{"compound": "Bi2(SeO3)3", "space_group": "P21/c", "system": "O vacancy, site 4e at 0.06 0.05 0.43", "method": "r²SCAN with HSE06 band edges", "remark": "further charges may be stable", "zero phonon line (electron capture at charge +1) [eV]": 2.60, "relaxation energy (electron capture at charge +1) [eV]": 1.12, "mean phonon energy (electron capture at charge +1) [meV]": 55, "classical barrier to nonradiative capture (electron capture at charge +1) [eV]": 0.49, "emission peak if radiative (electron capture at charge +1) [eV]": 1.48, "emission width at 300 K (electron capture at charge +1) [eV]": 0.66}
{"compound": "wurtzite gallium phosphide", "system": "Sn(Ga)", "method": "r²SCAN with HSE06 band edges", "zero phonon line (hole capture at charge 0) [eV]": 1.93, "relaxation energy (hole capture at charge 0) [eV]": 0.14, "mean phonon energy (hole capture at charge 0) [meV]": 37, "lower bound on the Huang Rhys factor (hole capture at charge 0)": 3.8, "classical barrier to nonradiative capture (hole capture at charge 0) [eV]": 5.66, "emission peak if radiative (hole capture at charge 0) [eV]": 1.79}
{"compound": "β-Si3N4", "space_group": "P63/m", "system": "B on N's site, site 2c at 1/3 2/3 0.25", "method": "r²SCAN with HSE06 band edges", "zero phonon line (hole capture at charge -1) [eV]": 3.58, "relaxation energy (hole capture at charge -1) [eV]": 0.95, "mean phonon energy (hole capture at charge -1) [meV]": 76, "lower bound on the Huang Rhys factor (hole capture at charge -1)": 12.5, "classical barrier to nonradiative capture (hole capture at charge -1) [eV]": 1.80, "emission peak if radiative (hole capture at charge -1) [eV]": 2.62}
{"compound": "diamond-cubic Ge", "space_group": "Fd-3m", "system": "Na on Ge's site", "method": "r²SCAN with HSE06 band edges", "zero phonon line (hole capture at charge -3) [eV]": 0.49, "relaxation energy (hole capture at charge -3) [eV]": 0.16, "emission peak if radiative (hole capture at charge -3) [eV]": 0.34, "emission width at 300 K (hole capture at charge -3) [eV]": 0.21}
{"compound": "Ruddlesden-Popper SrLa2Al2O7", "space_group": "I4/mmm", "system": "N on O's site, site 4e at 0 0 0.3", "method": "r²SCAN with HSE06 band edges", "remark": "further charges may be stable", "zero phonon line (electron capture at charge 0) [eV]": 2.48, "relaxation energy (electron capture at charge 0) [eV]": 0.95, "mean phonon energy (electron capture at charge 0) [meV]": 54, "lower bound on the Huang Rhys factor (electron capture at charge 0)": 17.5, "emission peak if radiative (electron capture at charge 0) [eV]": 1.54}
{"compound": "CaSnF6", "space_group": "Fm-3m", "system": "Sb on Sn's site", "method": "r²SCAN with HSE06 band edges", "zero phonon line (hole capture at charge 0) [eV]": 5.54, "relaxation energy (hole capture at charge 0) [eV]": 2.14, "mean phonon energy (hole capture at charge 0) [meV]": 70, "lower bound on the Huang Rhys factor (hole capture at charge 0)": 30.7, "emission peak if radiative (hole capture at charge 0) [eV]": 3.40}
{"compound": "tetragonal Li₂CN₂ (lithium cyanamide)", "space_group": "I4/mmm", "system": "Nᵢ", "method": "r²SCAN with HSE06 band edges", "zero phonon line (hole capture at charge 0) [eV]": 2.61, "relaxation energy (hole capture at charge 0) [eV]": 0.92, "mean phonon energy (hole capture at charge 0) [meV]": 137, "lower bound on the Huang Rhys factor (hole capture at charge 0)": 6.7, "classical barrier to nonradiative capture (hole capture at charge 0) [eV]": 0.78, "emission peak if radiative (hole capture at charge 0) [eV]": 1.69}
{"compound": "Na3AsS3", "space_group": "P213", "system": "Gd on Na's site, site 4a at 0.82 0.82 0.82", "method": "r²SCAN with HSE06 band edges", "remark": "further charges may be stable", "zero phonon line (hole capture at charge +1) [eV]": 1.86, "relaxation energy (hole capture at charge +1) [eV]": 1.44, "mean phonon energy (hole capture at charge +1) [meV]": 18, "lower bound on the Huang Rhys factor (hole capture at charge +1)": 78.8, "classical barrier to nonradiative capture (hole capture at charge +1) [eV]": 0.03}